Computed values

We ran DFT-PBEsol on the Nb-Zn compound Nb2Zn in P4/nmm, #129 and found that its lowest optical phonon frequency at Γ (imaginary shown as negative) is 63.02 cm⁻¹.
We ran HSEsol on the calcium rhenium fluoride CaReF6 in R-3, #148 ((11-20) biaxial strain, ε = +2%) and found that its lowest optical phonon frequency at Γ (imaginary shown as negative) is 23.17 cm⁻¹.
We ran DFT-PBEsol on VZn5 in Cmmm and found that its lowest optical phonon frequency at Γ (imaginary shown as negative) is 122.5 cm⁻¹.
We ran hybrid DFT (HSE06) on BAl3P3As in Pm, #6 and found that its lowest optical phonon frequency at Γ (imaginary shown as negative) is 88.28 cm⁻¹.